First-principles data

Task: estimate the r²SCAN + spin-orbit coupling result for electrons in MgP2 [Cmce].
Answer: maximum S²σ/τ at room temperature for abs(S) ≥ 100 μV/K 1.8 ×10¹⁰ W/(m K² s) and maximum S²σ/τ at 600 K for abs(S) ≥ 100 μV/K 21 ×10¹⁰ W/(m K² s)

Task: estimate the r²SCAN + spin-orbit coupling result for electrons as charge carriers in gallium sesquitelluride (Ga2Te3) [Imm2] (remark: The undoped crystal's own electrons and holes change the coefficient by 10 μV/K or more up to 10¹⁸ per cm³ at 600 K and up to 10¹⁹ at 900 K, and the second set's often at heavier doping and lower temperature too. Those values hang on the gap, and on giving electrons and holes the same relaxation time. r2SCAN usually makes a gap too narrow. HSE06 gives these bands a gap of 0.92 eV).
Answer: maximum S²σ/τ at room temperature for abs(S) ≥ 100 μV/K 14 ×10¹⁰ W/(m K² s)

Q: What does r²SCAN + spin-orbit coupling give for electrons in Ca4Te2SeS [P2/m]?
A: The maximum PF/τ at room temperature is 10 ×10¹⁰ W/(m K² s), the maximum PF/τ at 600 K is 29 ×10¹⁰ W/(m K² s) and the maximum PF/τ at 900 K is 52 ×10¹⁰ W/(m K² s).

Task: estimate the HSE06 + spin-orbit coupling result for electrons as charge carriers in m-MgB12C2.
Answer: maximum PF/τ at room temperature 11 ×10¹⁰ W/(m K² s), maximum PF/τ at 600 K 35 ×10¹⁰ W/(m K² s) and maximum PF/τ at 900 K 64 ×10¹⁰ W/(m K² s)